Simulation summary

Ca2NiSi3 (Fddd, orthorhombic) / DFT-PBEsol / density 3.19 g cm⁻³ / E_compound − E_competing phases 35 meV atom⁻¹ / electronic density of states at the Fermi level N(EF) 0.44 per eV per atom
Er7Ni2Te2 (Imm2, orthorhombic) / DFT-r2SCAN / density 9.19 g cm⁻³